DFT results

According to DFT (r2SCAN), alpha-NiS (P63/mmc) (start: r²SCAN) has a starting DFT (r2SCAN) gap for G0W0 of 0.73 eV.
According to HSE06, Mg on Sc's site next to N on O's site in cubic Sc2O3 (Ia-3) has a (0/−1) defect level above the top of the valence band of 2.28 eV, a (0/−1) defect level below the bottom of the conduction band of 3.42 eV, a (−1/−2) defect level above the top of the valence band of 2.84 eV and a (−1/−2) defect level below the bottom of the conduction band of 2.86 eV.